DFT results

Crystal, Space group, Case, Theory, Remark, Result
La₀.₆₃Ti₀.₃₇O₁.₆₈₅ glass, -, -, r2SCAN+rVV10, a learned potential made the glass, phonon heat capacity C_v(100 K) in the harmonic approximation 0.188 J/(g K); phonon heat capacity C_v(150 K) in the harmonic approximation 0.272 J/(g K); phonon heat capacity C_v(200 K) in the harmonic approximation 0.332 J/(g K); phonon heat capacity C_v(250 K) in the harmonic approximation 0.374 J/(g K); phonon heat capacity C_v(300 K) in the harmonic approximation 0.404 J/(g K); phonon heat capacity C_v(400 K) in the harmonic approximation 0.441 J/(g K)
OPdTi₃, "Cmcm, no. 63", -, r²SCAN, -, average volume per atom 13.6 A^3/atom
B₆Nb₂TaTi₂, "Cmmm, no. 65", -, r²SCAN, -, magnitude of C_Q(Ta) 973 MHz; position of the highest-frequency peak in the tantalum NQR spectrum 193 MHz; principal EFG component V_zz at the Nb site 3.15 ×10²¹ V/m²; η of the EFG at Nb 0.99; magnitude of C_Q(Nb) 24.4 MHz; position of the highest-frequency peak in the niobium NQR spectrum 3.72 MHz
BCo₂Ta, "P2₁/c, no. 14", -, r²SCAN, "metallic, and in good metals electrons carry most of the heat", ratio of bulk modulus to shear modulus 1.60; longitudinal speed of sound 6.37 km s⁻¹; transverse sound velocity 3.72 km s⁻¹; average speed of sound 4.12 km s⁻¹; characteristic Debye temperature Θ 557 K; minimum phonon thermal conductivity 1.6 W m⁻¹ K⁻¹
CHfSiSn, "P3m1, no. 156", lattice parameters set to GeSiCSn values, MACE-MPA-0 (machine-learned potential), -, softest optical mode frequency at q = 0 (negative if unstable) 68.84 cm^-1
C₂PTi₄Zn, "P6̄m2, no. 187", -, PBEsol, -, softest optical mode frequency at q = 0 (negative if unstable) 103.3 cm^-1; ab-plane electron-phonon resistivity at 300 K 34.30 μΩ-cm; 300 K lattice-scattering resistivity along c 198.6 μΩ-cm; λ_e-ph 0.754; electron mean free path at 300 K 2.918 nm
C2/c Pd5B2(100) on Pmc21 AlGaN2(100) [wurtzite (11-20)], -, -, r2SCAN+rVV10 with HSE06 band edges, this method failed a lab check: a barrier's change between two metals on one substrate, n-type Schottky barrier 1.97 eV; p-type Schottky barrier 2.42 eV
PtTe, "R3̄m, no. 166", "Cl on the Te site, 1 in every 14 substituted", rVV10, -, D(E) averaged from about 0.4 eV below to about 0.4 eV above E_F 0.492 states/eV per atom
AgCl₃NaTl, "P2₁/m, no. 11", -, r2SCAN+rVV10, -, Bader partial charge averaged over Na sites 0.88 e; Bader partial charge averaged over Tl sites 0.74 e; Bader partial charge averaged over Ag sites 0.51 e; Bader partial charge averaged over Cl sites -0.71 e
AlO₆PbTe, "P3̄1c, no. 163", -, r²SCAN, -, occupation n_6s per Pb atom 1.5; E_F-referenced center of mass of the occupied Pb 6s partial DOS -6.14 eV; occupation n_6p per Pb atom 0.9; E_F-referenced center of mass of the occupied Pb 6p partial DOS -4.55 eV; occupation n_3p per Al atom 0.6; E_F-referenced center of mass of the occupied Al 3p partial DOS -4.92 eV
Ge₂₇S₂₂Se₂₀Si₃₁ glass, -, -, r2SCAN with HSE06's shift, "a learned potential made the glass; this method failed a lab check: Tauc gap, between like materials", calculated band gap energy by the Tauc method 1.318 eV
ordered In₀.₂₅Ga₀.₇₅N, "Cm, no. 8", "Ga on the In site, μ_i fixed by the host's decomposition phases", r2SCAN with HSE06 band edges, "Its formation energy is below zero at every Fermi level, so either the crystal takes up this defect in bulk, or a competing phase that would limit it isn't listed", formation energy for E_F in the middle of the band gap -0.46 eV
ordered RhSn₀.₅Si₀.₅, "P2₁/c, no. 14", -, r²SCAN, -, occupation n_4d per Rh atom 8.4; E_F-referenced center of mass of the occupied Rh 4d partial DOS -2.77 eV; occupation n_5s per Sn atom 1.4; E_F-referenced center of mass of the occupied Sn 5s partial DOS -7.58 eV; occupation n_5p per Sn atom 2.4; E_F-referenced center of mass of the occupied Sn 5p partial DOS -3.47 eV
Nb₈Re, "I4/mmm, no. 139", at 12 gigapascals, LDA, -, D(E) averaged from about 0.2 eV below to about 0.2 eV above E_F 1.038 states/eV per atom
La5U2S12, C2/m, -, r2SCAN+rVV10, -, largest sphere-integrated spin magnetisation 1.53 μB
Nb6PdAu, Pm-3, -, r²SCAN, -, DOS at E_F with SOC 1.38 per eV per atom
Ge₂Sn, "Cmcm, no. 63", "(110) facet, H-terminated 8.2 Å slab", MS0, -, conduction band minimum below the vacuum level 3.60 eV
Ir₇La₃Pt₂, "C2/m, no. 12", -, HSE12s, -, D(E) averaged from about 0.4 eV below to about 0.4 eV above E_F 0.572 states/eV per atom
Ca₂LaO₆Ru, "P2₁, no. 4", -, r²SCAN, -, magnetization M 0.00 μB per atom
La₂O₅S₂Ti₂, "I4/mmm, no. 139", -, r2SCAN with spin–orbit coupling, "The undoped crystal's own electrons and holes change the coefficient by 10 μV/K or more up to 10¹⁸ per cm³ at 900 K, and the second set's often at heavier doping and lower temperature too. Those values hang on the gap, and on giving electrons and holes the same relaxation time. r2SCAN usually makes a gap too narrow. HSE06 gives these bands a gap of 1.98 eV", σ_aa/τ at zero doping and T = 600 K 0.00013 ×10¹⁸ per Ω m s; σ_aa/τ at zero doping and T = 900 K 0.0097 ×10¹⁸ per Ω m s; intrinsic electrical conductivity in the c direction divided by the relaxation time at 600 K 1.3e-06 ×10¹⁸ per Ω m s; intrinsic electrical conductivity in the c direction divided by the relaxation time at 900 K 0.00017 ×10¹⁸ per Ω m s
AuFe₂NW, "P4/mmm, no. 123", -, PBEsol+SOC, not the ground state, magnetization M 0.94 μB per atom
LaOCl on ZrSeS, -, -, HSE06 with r2SCAN's spin-orbit shift, -, calculated E_g(ZrSeS) 1.38 eV; calculated E_g(LaOCl) 5.90 eV
Ge₁₅Sb₃₅Se₅₀ glass, -, -, r2SCAN+rVV10, a learned potential made the glass, phonon heat capacity C_v(500 K) in the harmonic approximation 0.264 J/(g K); phonon heat capacity C_v(600 K) in the harmonic approximation 0.265 J/(g K)
C₂₀H₁₂FeN₈Pd, "P1̄, no. 2", -, r2SCAN with spin–orbit coupling, -, intrinsic thermopower at 900 K with a scattering rate proportional to the density of states 829 μV/K
R3m NiS(11-20) on C2/m Y2Si2O7(110), -, -, r2SCAN+rVV10, -, shortest interatomic distance across the interface 2.03 Å; interface dipole potential 1.42 eV
SrNiRhGe2, P4/nmm, -, r²SCAN, -, principal EFG component V_zz at the Ni site -3.40 ×10²¹ V/m²; η of the EFG at Ni 0.00; magnitude of C_Q(Ni) 13.3 MHz; position of the highest-frequency peak in the nickel NQR spectrum 6.67 MHz
RhS₃TlU, "Cmcm, no. 63", -, r²SCAN, -, average volume per atom 23.1 A^3/atom
Ba₄Bi₂O, "P2₁/m, no. 11", -, r2SCAN+rVV10, -, distance to the convex hull 51 meV atom⁻¹; cohesive energy 4.08 eV per atom; crystal density 5.99 g/cm³; formation energy with SOC -1.667 eV per atom
HfPd8Sn2, C2/m, -, r²SCAN, -, σ_abs/V for a small spherical nanoparticle in water at λ = 400–700 nm 15 μm²/μm³; σ_abs/V for a small spherical nanoparticle in water at λ = 700–1350 nm 6.0 μm²/μm³
Mn5Si3-type Si₃Y₅, -, "Cd on the Si site, 1 in every 18 substituted", PBEsol, -, D(E) averaged from about 0.4 eV below to about 0.4 eV above E_F 0.737 states/eV per atom
Mg2NbIr, F-43m, "(110) surface, 13.5 Å film", r²SCAN, -, mean NN distance 2.681 Å; slab thickness between the outermost nuclei 13.77 Å; shortest nearest-neighbor distance 2.549 Å
P42/mnm MoO2(100) on R-3m CuInO2(11-20), -, -, r2SCAN+rVV10 with HSE06 band edges, this method failed a lab check: a barrier's change between two metals on one substrate, n-type Schottky barrier 0.66 eV; p-type Schottky barrier 1.02 eV